First-principles data

| Compound | Space group | Functional | Calculated excess of the least direct gap over the band gap in TASK [eV] |
|---|---|---|---|
| Cu1 In1 O8 W2 | C2/c | TASK | 0.05 |
| Al2 Mg1 Te4 | I-4 | TASK | 0.01 |
| Ga2 S1 Si1 | I-42d | TASK | 0.22 |
| Ag1 As1 In2 S2 | Cmc21 | TASK | 0.00 |